## HoNiSb in F4̄3m, no. 216, at 300 K
r²SCAN results
phonon thermal conductivity: 9.9 W/(m K)
lattice thermal conductivity without isotope scattering: 10 W/(m K)
lattice thermal conductivity including grain-boundary scattering (100 nm grains): 6.6 W/(m K)
phonon thermal diffusivity: 5.1 mm²/s
constant-volume heat capacity: 1.92 MJ/(m³ K)
heat-capacity-weighted phonon–phonon linewidth in per cent of frequency: 0.97

## SrAgP in P6₃/mmc, no. 194, Ag monovacancy (V_Ag), in the growth that favours it most
r2SCAN with HSE06 band edges results
energy of defect formation with the Fermi level at the gap centre: -0.26 eV

## Y₃Sc₃RuBi₂ in P6̄2m, no. 189
r2SCAN+rVV10 results
volume scaling exponent of the magnetic moment: 4.78
bulk modulus under hydrostatic loading: 72.0 GPa

## Y₂AlF₉ in P3̄m1, no. 164
r2SCAN with spin–orbit coupling results
E_g (r2SCAN+SOC): 8.01 eV

## KPrPdO₃ in C2/m, no. 12
r²SCAN results
strongest infrared line wavenumber: 631 cm^-1
integrated molar absorption coefficient of the strongest IR band: 1120 km/mol
total infrared absorption intensity: 3858 km/mol
highest longitudinal-optic (LO) polar mode frequency: 711 cm^-1

## NbTe₄ (niobium tetratelluride) in P4/mcc, no. 124
r2SCAN+rVV10 results
density of states at the Fermi level with spin-orbit coupling: 0.31 per eV per atom

## Ag₂ZnGeTe₄ in I4̄, no. 82, p-type conduction
r2SCAN with spin–orbit coupling results
remark: The undoped crystal's own electrons and holes change the coefficient by 10 μV/K or more up to 10¹⁹ per cm³ at 600 K and up to 10¹⁹ at 900 K, and the second set's often at heavier doping and lower temperature too. Those values, of which some even have their sign reversed, hang on the gap, and on giving electrons and holes the same relaxation time. r2SCAN usually makes a gap too narrow. HSE06 gives these bands a gap of 0.72 eV
600 K Seebeck coefficient when doped to 1e+18 carriers per cubic centimeter: 88 uV/K
600 K Seebeck coefficient when doped to 1e+19 carriers per cubic centimeter: 305 uV/K
600 K Seebeck coefficient when doped to 1e+20 carriers per cubic centimeter: 162 uV/K
600 K Seebeck coefficient when doped to 1e+21 carriers per cubic centimeter: 62 uV/K

## ScZr₂In₃(100) surface in Cmmm, no. 65, 8.8 Å film
GGA-PBEsol results
E_vac − E_F: 3.92 eV

## delafossite copper indium oxide, gap: HSE06, wavelength: 589, thickness: 500
r²SCAN results
calculated E_P at the smallest direct gap: 0.00 eV

## GdLaO₂ in R3̄m, no. 166
r²SCAN results
electronic DOS in a window of about ±0.4 eV centered on the Fermi energy: 0.370 states/eV per atom
spin polarization P close to the Fermi level: 2.79 %
maximum local spin moment: 6.745 Bohr magnetons

## monolayer HfNBr stacked on monolayer SnS
r2SCAN+rVV10 with HSE06 band edges results
remark: this method failed a lab check: barrier for holes
valence band offset ΔE_v (positive if lower in the top layer): 1.954 eV

## P21/m HfSe3(001) on P-1 In4Sn3O12(001)
r2SCAN+rVV10 results
interfacial work of separation: 0.37 J/m2
shortest film–substrate distance: 3.01 Å
interface dipole potential: -0.52 eV